DFT results

Li2PdSn in F-43m; r2SCAN; unit-cell volume: 254.7 Å³; number of atoms in the cell: 16
Ba2IrPtSe6 in Fm-3m; LAK; unit cell volume: 1075 Å³; number of atoms in the cell: 40; volume per atom: 26.87 Å³